Calculated properties

DFT (r2SCAN) predicts that Cu7Zn2 (space group P-62m) has a volume of the conventional unit cell (Z = 1) of 107.5 Å³.

DFT-LDA gives MoSi2-type CuHf2 a volume of the conventional unit cell of 104.8 Å³ and a number of formula units Z of 2.

DFT (PBEsol) predicts that Sn2Hg3Cs2S8 (space group P-1) has a volume of the conventional unit cell (Z = 1) of 434.5 Å³.

DFT (r2SCAN) predicts that Gd2RbCsO4 (space group P-6m2) has a volume of the conventional unit cell of 147.0 Å³ and a number of formula units Z of 1.

r²SCAN+rVV10 predicts that ordered Mg0.2Zn0.8Te (space group I-4m2) has a volume of the conventional unit cell of 582.4 Å³ and a number of atoms in the cell of 20.

DFT (r2SCAN) gives Ru3SeS5 (space group Pmn21) a volume of the conventional unit cell of 286.0 Å³ and a number of atoms in the cell of 18.

DFT (PBEsol) predicts that Mo2ZrN3 (space group P4/mmm) has a volume of the conventional unit cell (12 atoms) of 126.1 Å³.

DFT (PBE) predicts that CrTiHf2N4 (space group P2/m) has a volume of the conventional unit cell (Z = 1) of 84.12 Å³ and a volume per atom of 10.51 Å³.

DFT (r2SCAN) predicts that Ta4CrC4 (space group I4/m) (remark: doubtful: a missing or small moment may come from starting with too little spin, or none) has a volume of the conventional unit cell (Z = 2) of 209.3 Å³.

r²SCAN+rVV10 gives YAsO3 (space group P21/m) a volume of the conventional unit cell of 124.0 Å³ and a number of atoms in the cell of 10.

DFT (r2SCAN) predicts that Bi2U (space group P4/nmm) has a volume of the conventional unit cell (Z = 2) of 185.9 Å³.

DFT (r2SCAN) gives Y3MnAl3Ga2 (space group P-62m) a volume of the conventional unit cell of 181.3 Å³ and a number of formula units Z of 1.

PET-MAD-S 1.6 (machine-learned potential) predicts that Heusler TiPd2Sn (space group Fm-3m) has a volume of the conventional unit cell of 264.8 Å³ and a number of formula units Z of 4.

DFT (r2SCAN) predicts that Sn2CdBaSe4 (space group C2/m) has a volume of the conventional unit cell of 467.4 Å³ and a number of formula units Z of 2.

DFT (r2SCAN) predicts that Ga4Zn4Ba3 (space group Immm) has a volume of the conventional unit cell of 560.8 Å³ and a number of formula units Z of 2.

DFT (r2SCAN) gives SnCd4Se5 (space group I-4) a volume of the conventional unit cell (20 atoms) of 612.0 Å³.

PET-OMAD-S+D3(BJ) (machine-learned potential) gives bismuthinite (Bi2S3) (space group Pnma) a volume of the conventional unit cell of 457.5 Å³ and a number of atoms in the cell of 20.

CHGNet 0.3.0 (machine-learned potential) gives W4MoN5 (space group Cm) a volume of the conventional unit cell (20 atoms) of 207.4 Å³.

DFT-LDA gives Zn3Co (space group I4/mmm) a volume of the conventional unit cell (8 atoms) of 94.68 Å³.

r²SCAN+rVV10 predicts that MgNiC2N4 (space group Pnnm) has a volume of the conventional unit cell (Z = 2) of 163.5 Å³ and a volume per atom of 10.22 Å³.

DFT (r2SCAN) predicts that Ir5Zn2GeB2 (space group P4/mbm) has a volume of the conventional unit cell of 253.8 Å³, a number of atoms in the cell of 20 and a volume per atom of 12.69 Å³.

rVV10 predicts that Zr2Se3Te (space group Cm) has a volume of the conventional unit cell of 662.3 Å³ and a number of formula units Z of 4.

GFN1-xTB (tight binding) predicts that Ag8LiNaCl10 (space group P-1) (remark: doubtful: it relaxed to a cell whose proportions differ from the given one's by over 8%) has a volume of the conventional unit cell of 395.2 Å³ and a number of formula units Z of 1.

HSEsol gives BiKO2 (space group C2/c) a volume of the conventional unit cell (Z = 4) of 297.4 Å³.